Calculations on NbTiGe (I4/mmm) with DFT (PBEsol) yield a conventional cell volume of 198.7 Å³ and a number of formula units Z of 4.

With DFT (r2SCAN), we obtain for Ni2In-type Rb2S a conventional cell volume (6 atoms) of 196.3 Å³.

With DFT (r2SCAN), we obtain for PbRbCs2F6 (Fm-3m) a conventional cell volume (Z = 4) of 925.6 Å³.

With r2SCAN+rVV10, we obtain for InSe3 (P1) a conventional cell volume of 231.2 Å³ and a number of atoms in the cell of 8.

Calculations on Pt2Si (I4/mmm) with DFT (r2SCAN) yield a conventional cell volume (6 atoms) of 92.69 Å³ and a volume per atom of 15.45 Å³.

Calculations on Cr4Si4O13 (P-1) with r2SCAN+U yield a conventional cell volume (42 atoms) of 465.4 Å³ and a volume per atom of 11.08 Å³.

With PBE+D3(BJ), we obtain for SnSSe (P3m1) a conventional cell volume of 218.2 Å³ and a number of formula units Z of 3.

With PET-OMat-S+D3(BJ) (machine-learned potential), we obtain for Mg6CrWN8 (Cm) a conventional cell volume (32 atoms) of 380.4 Å³ and a volume per atom of 11.89 Å³.

With DFT (PBEsol), we obtain for SrBa2O3 (Immm) a conventional cell volume (Z = 2) of 232.7 Å³.

Calculations on Bi8Nb16Ta28Cs (Amm2) with DFT (r2SCAN) yield a conventional cell volume of 2239 Å³ and a number of formula units Z of 2.

Calculations on PbRh2Y2Si (Imma) with DFT-LDA yield a conventional cell volume of 480.8 Å³ and a number of formula units Z of 4.

Calculations on MoTa (C2/m) with DFT (r2SCAN) yield a conventional cell volume (Z = 6) of 200.5 Å³.